Calculated properties

[r2SCAN+rVV10 with HSE06 band edges] AgHg₂AlTe₄ (I4̄2m, tetragonal), Al-site vacancy (V_Al), at the defect's most favorable μ limit: formation energy (EF = Eg/2) = 1.31 eV